Calculated properties

| Formula | Space group | Case | Theory | Median MFP of heat-carrying phonons [nm] | Median group velocity of heat-carrying phonons [km/s] | Median phonon lifetime (heat-carrying modes) [ps] |
|---|---|---|---|---|---|---|
| Cu4NiSi2S7 | P1 | at 600 K | DFT (r2SCAN) | 73 | 3.3 | 19 |
| NaErGeO4 | Pnma | at 600 K | DFT (r2SCAN) | 17 | 2.6 | 5.8 |